Calculated properties

## Ta$_{4}$WIr$_{5}$ (P4/mmm)
DFT-r2SCAN results
mean Bader basin volume (Ta): 12.8 Å³
mean Bader basin volume (W): 13.2 Å³
mean Bader basin volume (Ir): 18.4 Å³

## TaRuGe (Ima2)
DFT-r2SCAN results
mean Bader basin volume (Ta): 14.0 Å³
mean Bader basin volume (Ru): 16.5 Å³
mean Bader basin volume (Ge): 15.2 Å³

## Rb4NaHg3F12 (Im-3m)
DFT-r2SCAN results
mean Bader basin volume (Rb): 26.6 Å³
mean Bader basin volume (Na): 8.0 Å³
mean Bader basin volume (Hg): 16.4 Å³
mean Bader basin volume (F): 16.2 Å³

## LiTl2Br3 (Pnma)
r2SCAN+rVV10 results
mean Bader basin volume (Li): 3.8 Å³
mean Bader basin volume (Tl): 31.7 Å³
mean Bader basin volume (Br): 38.5 Å³

## Mg$_{2}$Pt$_{3}$Zn (P$\bar{3}$m1)
DFT-r2SCAN results
mean Bader basin volume (Mg): 4.9 Å³
mean Bader basin volume (Pt): 23.0 Å³
mean Bader basin volume (Zn): 10.8 Å³

## La$_{4}$SbNSe$_{2}$ (Cmcm)
r2SCAN+rVV10 results
mean Bader basin volume (La): 24.2 Å³
mean Bader basin volume (Sb): 48.5 Å³
mean Bader basin volume (N): 16.6 Å³
mean Bader basin volume (Se): 33.6 Å³

## Li$_{3}$AlN$_{2}$ (Ia$\bar{3}$)
DFT-r2SCAN results
mean Bader basin volume (Li): 2.9 Å³
mean Bader basin volume (Al): 3.9 Å³
mean Bader basin volume (N): 19.9 Å³

## Cm$_{3}$Os$_{2}$O$_{10}$ (P$\bar{1}$)
DFT-r2SCAN results
mean Bader basin volume (Cm): 16.6 Å³
mean Bader basin volume (Os): 9.8 Å³
mean Bader basin volume (O): 11.9 Å³

## Y$_{6}$MgZn$_{5}$ (Immm)
DFT-r2SCAN results
mean Bader basin volume (Y): 18.4 Å³
mean Bader basin volume (Mg): 17.6 Å³
mean Bader basin volume (Zn): 30.4 Å³

## CsBr$_{2}$Cl$_{6}$ (C2/c)
r2SCAN+rVV10 results
mean Bader basin volume (Cs): 38.0 Å³
mean Bader basin volume (Br): 31.9 Å³
mean Bader basin volume (Cl): 28.6 Å³

## V$_{4}$GaPN$_{2}$ (P$\bar{6}$m2)
DFT-r2SCAN results
mean Bader basin volume (V): 9.0 Å³
mean Bader basin volume (Ga): 18.6 Å³
mean Bader basin volume (P): 16.1 Å³
mean Bader basin volume (N): 10.0 Å³

## Rb2CoF4 (I4/mmm)
r2SCAN+U results
mean Bader basin volume (Rb): 24.6 Å³
mean Bader basin volume (Co): 9.0 Å³
mean Bader basin volume (F): 14.6 Å³

## Cd3ZnS4 (P-43m)
DFT-r2SCAN results
mean Bader basin volume (Cd): 20.5 Å³
mean Bader basin volume (Zn): 13.7 Å³
mean Bader basin volume (S): 28.8 Å³

## Y6PdTe2 (Pnma)
r2SCAN+rVV10 results
mean Bader basin volume (Y): 22.8 Å³
mean Bader basin volume (Pd): 37.8 Å³
mean Bader basin volume (Te): 39.4 Å³

## C16H12N6S4Zn (P-1)
r2SCAN+rVV10 results
mean Bader basin volume (Zn): 11.2 Å³
mean Bader basin volume (C): 10.2 Å³
mean Bader basin volume (N): 16.7 Å³
mean Bader basin volume (H): 5.8 Å³
mean Bader basin volume (S): 27.7 Å³

## V$_{4}$NiGeC$_{2}$ (P$\bar{6}$m2)
DFT-r2SCAN results
mean Bader basin volume (V): 9.0 Å³
mean Bader basin volume (Ni): 15.6 Å³
mean Bader basin volume (Ge): 17.7 Å³
mean Bader basin volume (C): 10.4 Å³

## MgAu$_{2}$Al (Fm$\bar{3}$m)
DFT-r2SCAN results
mean Bader basin volume (Mg): 5.3 Å³
mean Bader basin volume (Au): 26.3 Å³
mean Bader basin volume (Al): 8.7 Å³

## Zr$_{4}$Mn$_{7}$Ge$_{6}$ (Im$\bar{3}$m)
DFT-r2SCAN results
mean Bader basin volume (Zr): 14.7 Å³
mean Bader basin volume (Mn): 13.5 Å³
mean Bader basin volume (Ge): 19.7 Å³

## β-Sn
DFT-r2SCAN results
mean Bader basin volume (Sn): 27.6 Å³

## Y5Pd4Pt (P4/mmm)
DFT-r2SCAN results
mean Bader basin volume (Y): 15.3 Å³
mean Bader basin volume (Pd): 27.1 Å³
mean Bader basin volume (Pt): 28.4 Å³

## V$_{2}$WMn (P4/mmm)
DFT-r2SCAN results
mean Bader basin volume (V): 11.0 Å³
mean Bader basin volume (W): 19.1 Å³
mean Bader basin volume (Mn): 14.7 Å³

## FrK$_{5}$Br$_{6}$ (C2/m)
r2SCAN+rVV10 results
mean Bader basin volume (Fr): 43.5 Å³
mean Bader basin volume (K): 22.6 Å³
mean Bader basin volume (Br): 48.5 Å³

## SrRh$_{3}$P$_{3}$ (C2/m)
DFT-r2SCAN results
mean Bader basin volume (Sr): 18.9 Å³
mean Bader basin volume (Rh): 18.0 Å³
mean Bader basin volume (P): 18.7 Å³

## C$_{14}$H$_{11}$NO (P$\bar{1}$)
r2SCAN+rVV10 results
mean Bader basin volume (C): 10.4 Å³
mean Bader basin volume (H): 6.3 Å³
mean Bader basin volume (O): 16.6 Å³
mean Bader basin volume (N): 13.7 Å³

## Sr$_{2}$BeO$_{3}$ (Cmce)
DFT-r2SCAN results
mean Bader basin volume (Sr): 16.2 Å³
mean Bader basin volume (Be): 1.4 Å³
mean Bader basin volume (O): 15.2 Å³

## Sb$_{2}$O$_{5}$ (Cmcm)
DFT-r2SCAN results
mean Bader basin volume (Sb): 9.6 Å³
mean Bader basin volume (O): 15.2 Å³

## Rh$_{3}$Sb$_{2}$Te$_{2}$ (P2$_{1}$/c)
DFT-r2SCAN results
mean Bader basin volume (Rh): 18.2 Å³
mean Bader basin volume (Sb): 23.2 Å³
mean Bader basin volume (Te): 25.3 Å³

## CsYVBr$_{6}$ (P312)
r2SCAN+U+rVV10 results
mean Bader basin volume (Cs): 39.4 Å³
mean Bader basin volume (Y): 14.7 Å³
mean Bader basin volume (V): 12.4 Å³
mean Bader basin volume (Br): 39.6 Å³

## Ag$_{3}$SnTe$_{4}$ (I$\bar{4}$2m)
r2SCAN+rVV10 results
mean Bader basin volume (Ag): 24.9 Å³
mean Bader basin volume (Sn): 26.6 Å³
mean Bader basin volume (Te): 38.9 Å³

## Bi2Ti3(PO4)6 (R3)
DFT-r2SCAN results
mean Bader basin volume (Bi): 20.2 Å³
mean Bader basin volume (Ti): 7.0 Å³
mean Bader basin volume (P): 2.8 Å³
mean Bader basin volume (O): 15.7 Å³

## La$_{3}$RhO$_{7}$ (Cmcm)
DFT-r2SCAN results
mean Bader basin volume (La): 18.0 Å³
mean Bader basin volume (Rh): 10.4 Å³
mean Bader basin volume (O): 13.4 Å³

## La$_{3}$AgIn$_{3}$ (C2/m)
DFT-r2SCAN results
mean Bader basin volume (La): 27.0 Å³
mean Bader basin volume (Ag): 27.2 Å³
mean Bader basin volume (In): 34.7 Å³